DFT results

compound & symmetry & theory & remark & result \\
\hline
EuCoO3 & Pnma & HSE06 hybrid DFT & - & net magnetic moment 6.0 μB per formula unit \\
monoclinic KTl3(SeO3)2 & C2/m, #12 & HSE06 hybrid DFT & - & total magnetic moment 0.00 μB/formula unit \\
FrRuF6 & R-3 & r2SCAN meta-GGA & another spin order may be lower & total magnetic moment 3.00 μB/formula unit \\
orthorhombic NaMgSCl & Pnma, #62 & SCAN & - & magnetic moment per formula unit 0.00 μB \\
CuCrS2 & R3m & r2SCAN meta-GGA & - & total spin moment 0.00 μB/formula unit \\
monoclinic Rb2Ni2Nb4O13 & C2/m, #12 & r2SCAN meta-GGA & another spin order may be lower & net magnetic moment 4.01 μB/formula unit \\
Yb2NiPdSb2 & P-4m2 & AM05 & 4f moments left out & magnetic moment 0.00 μB per formula unit \\
monoclinic Fe2CoNiB4 & Pm, #6 & GGA-PBE & another spin order may be lower & total magnetic moment per formula unit 0.99 μB \\
cubic AgCuCoSn & F-43m, #216 & LDA (VWN) & - & magnetic moment 0.00 μB per formula unit \\
IrTl2PO8 & Cmmm & DFT-LDA & doubtful: the smearing may have much effect on the result; another spin order may be lower & net magnetic moment per formula unit 0.63 μB \\
BaBi2Sb & P4/mmm & GGA-PBEsol & - & magnetic moment per formula unit 0.00 μB \\
cubic ErAuSb & F-43m, #216 & r2SCAN+rVV10 & 4f moments left out & magnetic moment per formula unit 0.00 μB \\